{"compound": "Rb2SbB3O8", "space_group": "P21/c, #14", "system": "Si substitutional on B (Si_B), 4e site, x = 0.1, y = 0.17, z = 0.71, in the growth limit that most favours the defect", "method": "r2SCAN with HSE06 band edges", "remark": "further charges may be stable", "E_form at the VBM (q = +1) [eV]": -2.39}
{"compound": "β-K2CO3", "system": "N substitutional on O (N_O), Wyckoff position 8f (0.17, 0.4, 0.69), at the chemical potential limit most favorable to the defect", "method": "r2SCAN with HSE06 band edges", "E_form at the VBM (q = 0) [eV]": 1.76, "E_form at the VBM (q = -1) [eV]": 5.17}
{"compound": "KBiS2", "space_group": "R-3m", "system": "K on Bi's site, in the growth that favours it most", "method": "r2SCAN+rVV10 with HSE06 band edges", "remark": "further charges may be stable", "E_form at the VBM (q = -1) [eV]": 2.54, "E_form at the VBM (q = -2) [eV]": 2.77}
{"compound": "PdBaTeO6", "space_group": "P312, #149", "system": "native Te interstitial (Te_i), in equilibrium with the competing phases the host would decompose into", "method": "r2SCAN with HSE06 band edges", "remark": "further charges may be stable", "E_form at the VBM (q = 0) [eV]": 5.08}
{"compound": "Si2SeS3", "space_group": "Cm", "system": "F on Se's site, in the growth that favours it most", "method": "r2SCAN+rVV10 with HSE06 band edges", "E_form at the VBM (q = +1) [eV]": 0.48, "E_form at the VBM (q = 0) [eV]": 1.77, "E_form at the VBM (q = -1) [eV]": 4.18}
{"compound": "VTaO5", "space_group": "P21/c, #14", "system": "interstitial H atom (H_i), in the growth regime where the defect forms most readily", "method": "r2SCAN with HSE06 band edges", "remark": "further charges may be stable", "E_form at the VBM (q = +1) [eV]": -2.51, "E_form at the VBM (q = 0) [eV]": 0.68}
{"compound": "Ge2SiAs3", "space_group": "C2/m, #12", "system": "interstitial H atom (H_i), in the growth regime where the defect forms most readily", "method": "r2SCAN+rVV10 with HSE06 band edges", "E_form at the VBM (q = +1) [eV]": 1.23, "E_form at the VBM (q = -1) [eV]": 2.34}
{"compound": "W2Li2O7", "space_group": "P-1, #2", "system": "N substitutional on O (N_O), 2i site, fractional coordinates 0.05, 0.11, 0.63, growth regime where this defect forms most readily", "method": "r2SCAN with HSE06 band edges", "E_form at the VBM (q = +3) [eV]": -0.17, "E_form at the VBM (q = +2) [eV]": 0.40, "E_form at the VBM (q = +1) [eV]": 1.73, "E_form at the VBM (q = 0) [eV]": 3.29, "E_form at the VBM (q = -1) [eV]": 5.63}